Simulation summary

| Crystal | Symmetry | Theory | Remark | Result |
|---|---|---|---|---|
| ThCr2Si2-type LaPd2As2 | - | r2SCAN | - | cell volume V (10 atoms) 195.9 Å³ |
| ordered CdS0.5Te0.5 | P3m1 | Stillinger-Weber (force field) | - | unit cell volume (4 atoms) 116.5 Å³ |
| Mo3Pt5 | Pmm2 | r2SCAN | - | conventional cell volume (Z = 1) 122.6 Å³ |
| RbErTe2 | R-3m | PBEsol | - | cell volume (hexagonal axes, Z = 3) 430.5 Å³ |
| C8H4F4O | P21/c | r2SCAN+rVV10 | - | unit-cell volume 703.8 Å³; number of formula units Z 4 |
| Ba5Bi2OSe | P4/mmm | MS-B86bl | - | unit cell volume (Z = 1) 349.6 Å³ |
| CIN | Pmmn | r2SCAN+D3(BJ) | - | volume of the conventional unit cell (6 atoms) 158.9 Å³ |
| ScW | P4/nmm | r2SCAN+SOC | - | unit cell volume 79.10 Å³; number of formula units Z 2 |
| PbSi3C2Ge2 | P3m1 | GFN1-xTB (tight binding) | - | unit-cell volume 145.1 Å³; number of formula units Z 1 |
| PuIr2Si2 | P4/nmm | MACE-MPA-0 (machine-learned potential) | not the ground state | cell volume V (10 atoms) 170.8 Å³; volume per atom 17.08 Å³ |
| Cs2MnI6 | Fm-3m | r2SCAN | - | conventional cell volume (Z = 4) 1529 Å³ |
| Cu2ZnGeTe4 | I-42m | BEEF-vdW | - | unit cell volume 462.0 Å³; number of formula units Z 2 |
| TaW2Sn | Ama2 | PBEsol | - | cell volume V 271.1 Å³; number of atoms in the cell 16; volume per atom 16.94 Å³ |
| K2ZnCl2F2 | I4/mmm | r2SCAN+rVV10 | - | unit cell volume 266.7 Å³; number of formula units Z 2 |
| CaZnNI | R3m | PET-MAD-S 1.6+D3(BJ) (machine-learned potential) | - | cell volume V (hexagonal axes) 228.7 Å³; number of formula units Z 3 |
| HfW2NbSi4 | Pm | r2SCAN | - | unit-cell volume 121.0 Å³; number of formula units Z 1; volume per atom 15.13 Å³ |
| Nb2S5 | P21/m | r2SCAN+D3(BJ) | - | conventional cell volume (Z = 2) 323.5 Å³ |
| TaCoNi2 | Cmcm | r2SCAN | - | unit cell volume (Z = 4) 191.0 Å³ |
| K3Ba3AsP2 | Cmcm | r2SCAN+rVV10 | - | unit cell volume 1133 Å³; number of formula units Z 4; volume per atom 31.48 Å³ |
| Ge6Sn2Se7Te | Pm | PET-OMAD-S (machine-learned potential) | - | cell volume 378.8 Å³; number of atoms in the cell 16; volume per atom 23.68 Å³ |
| MgSe | P63mc | MACE-MPA-0+D3(BJ) (machine-learned potential) | - | cell volume 208.7 Å³; number of atoms in the cell 8 |
| Cd3(AsO4)2 | P21/c | r2SCAN | - | volume of the unit cell 734.2 Å³; number of formula units Z 4 |
| Na2Pt3Sb | P63/mmc | r2SCAN | - | unit-cell volume (12 atoms) 226.0 Å³; volume per atom 18.83 Å³ |
| TiAs2O6F2 | P-3 | rVV10 | - | cell volume V (Z = 1) 157.2 Å³ |